Computed values

crystal	space group	functional	speed of sound (longitudinal, polycrystalline) [km s⁻¹]	transverse acoustic velocity v_T in polycrystalline form [km s⁻¹]	Debye temperature Θ_D from the average sound velocity [K]
ordered Cu₃Se₀.₅S₁.₅	No. 146	DFT (PBEsol)	4.420	1.899	259.3